Computed values

crystal; symmetry; case; method; remark; result; measured
Yb2Pt(BO3)2; P-1; -; HSE; -; theoretical band gap 1.6 eV; -
Na3BiO(OH)4·2H2O; P-1; -; r2SCAN+rVV10; -; "elastic constant (C45) -4.1 GPa; elastic constant (C46) 0.4 GPa; elastic constant (C56) 0.9 GPa"; -
Mg2Cd3S5; R-3m; ε_biax = -2% in the (10-10) plane; HSE; -; theoretical band gap 2.0 eV; -
columbite-type MgV2O6; Pbcn; Ni on Mg's site; r2SCAN with HSE06 band edges; further charges may be stable; "unpaired electrons (charge +2) 0.00; unpaired electrons (charge +1) 1; unpaired electrons (charge 0) 2; unpaired electrons (charge -1) 1"; -
RbF·H2O; Pnma; -; r²SCAN; -; "highest phonon frequency 3353 cm-1; highest longitudinal phonon frequency at gamma 3339 cm-1; mean phonon frequency 810 cm-1; Debye temperature of the mean phonon frequency 1554 K; widest phonon gap 1486 cm-1; zero point energy 150.6 meV/atom"; -
double perovskite Sr2CuWO6; -; -; r²SCAN; -; "gap slope with pressure -21.7 meV/GPa; theoretical gap slope with log volume 3.02 eV; theoretical least direct gap slope with log volume 2.96 eV; log moment slope with log volume 0.06; hydrostatic bulk modulus 139 GPa"; -
BaMnRuO6; P312; -; r2SCAN+U; -; "field gradient Vzz (O) -4.87 ×10²¹ V/m²; field gradient's asymmetry (O) 0.98; quadrupole coupling size (O) 3.01 MHz; highest NQR line (O) 0.799 MHz"; -
Ca2AuSb; Fm-3m; As on Sb's site, in the growth that favours it most; r2SCAN+rVV10 with HSE06 band edges; -; formation energy with Fermi level at valence band top (charge 0) -0.01 eV; -
Nb6Mo5Mn; Immm; -; r²SCAN; -; "mean Bader basin volume (Nb) 15.3 Å³; mean Bader basin volume (Mo) 18.4 Å³; mean Bader basin volume (Mn) 15.0 Å³"; -
amorphous Hf60Sr33Ti7 oxide; -; -; r2SCAN+rVV10; a learned potential made the glass; "mean Born charge (Hf) 4.66 e; mean Born charge (O) -2.36 e; mean Born charge (Sr) 2.59 e; mean Born charge (Ti) 4.10 e"; -
Zn2NF; Pna21; p-type conduction; r2SCAN+SOC; -; "Seebeck coefficient at 600 K (doping 1e+18 per cm³) 790 μV/K; Seebeck coefficient at 600 K (doping 1e+19 per cm³) 592 μV/K; Seebeck coefficient at 600 K (doping 1e+20 per cm³) 394 μV/K; Seebeck coefficient at 600 K (doping 1e+21 per cm³) 196 μV/K"; -
Cu2MgSnSe4; P-42m; calculated at 300 K; r²SCAN; -; "cubic forces at classical thermal displacements percent of harmonic 24; four phonon percent of heat carrying phonons scattering 17; tunnelling percent of conductivity 2"; -
VOTe; Pmmn; -; r2SCAN+rVV10; -; bulk modulus 54 GPa; -
MgCd4Te5; I-4m2; cadmium vacancy, at (0, 0, 0.2), Wyckoff 4e, for the growth condition that minimizes the defect's E_f; r2SCAN+rVV10 with HSE06 band edges; further charges may be stable; formation energy with Fermi level in mid gap 1.20 eV; -
La2Ir4ZnSn3; P-4m2; -; r²SCAN; -; resistivity times mean free path along worst axis 23.1 ×10⁻¹⁶ Ω m²; -
layered perovskite Sr2Nb2O7; Cmc21; ε_biax = -1.5% in the (001) plane; HSE; -; theoretical smallest direct gap 4.654 eV; unstrained Sr2Nb2O7 (layered perovskite, Cmc21): band gap 3.9 eV
Ac2ScAlO6; R-3; -; r²SCAN; -; "density 8.21 g/cm³; energy above competing phases 3 meV/atom; cohesive energy 6.87 eV/atom"; -
Cu2Ga2TeS3; C2; calculated at 600 K; r²SCAN; -; "median free path (heat carriers) 83 nm; median speed (heat carriers) 2.6 km/s; median lifetime (heat carriers) 28 ps"; -
WNi6Pt2; P-1; -; r²SCAN; -; "magnetisation 0.23 T; spin polarisation at Fermi level -38 %"; -
Pm-3m BaSnO3(100) on I41/amd ZrSiO4(110); -; -; r2SCAN+rVV10; -; "work of separation 1.32 J/m²; shortest distance across 2.00 Å; interface dipole -1.71 eV"; -
KLaO2; R-3m; at 2.5 GPa; GGA-PBEsol; -; change in volume -3.343 %; -
TlMnVCl6; P312; -; HSE; -; net magnetic moment 0.8 μB per atom; -
Ca11Si4O18S; I4/mmm; -; r²SCAN; -; mean electronic permittivity 3.13; -
SrCu2CdF8; I-4; -; r²SCAN; -; net magnetic moment 0.0 μB per atom; -